Ga4AuPdY2 (Amm2) by r²SCAN → interband ε2 (0.5 eV) 36, interband ε2 (0.75 eV) 27, interband ε2 (1 eV) 32, interband ε2 (1.25 eV) 36, interband ε2 (1.5 eV) 30, interband ε2 (2 eV) 21
film of WSi on amorphous Al2O3 by r²SCAN (remark: a learned potential made the glass) → work function of the parted electrode 4.676 eV, unrelaxed work of separation 1.249 J/m²
Pd4AuBi (C2/m) by r²SCAN → interband ε2 (0.5 eV) 64, interband ε2 (0.75 eV) 62, interband ε2 (1 eV) 48, interband ε2 (1.25 eV) 36, interband ε2 (1.5 eV) 27, interband ε2 (2 eV) 17
silver indium sulfide (Pmn2_1) by r2SCAN+rVV10 → interband ε2 (0.5 eV) 2.4, interband ε2 (0.75 eV) 1.4, interband ε2 (1 eV) 2.0, interband ε2 (1.25 eV) 2.6, interband ε2 (1.5 eV) 3.1, interband ε2 (2 eV) 3.4
W3Nb (P4/mmm) by HISS → elastic constant C13 193.7 GPa, elastic constant C33 508.9 GPa, elastic constant C44 113.8 GPa, Poisson's ratio (Hill average) 0.310, longitudinal speed of sound in a polycrystal 5.370 km/s, transverse speed of sound in a polycrystal 2.815 km/s
RuCo7 (Fm-3m) by r²SCAN → field gradient Vzz (Ru) 0.00 ×10²¹ V/m²
BiNiNb2 (P2_1/m), (010)-plane biaxial strain: +1% by r²SCAN → lattice constant a 6.103 Å, lattice constant b 3.653 Å, lattice constant c 6.908 Å, density 10.21 g/cm³, mean distance to the nearest neighbour 2.607 Å, shortest distance from Ni to its first shell of neighbours 2.580 Å
Mn3CoN4 (I-42m) by r²SCAN → site moments (Co) -1.94 μB, site moments (N) -0.16 μB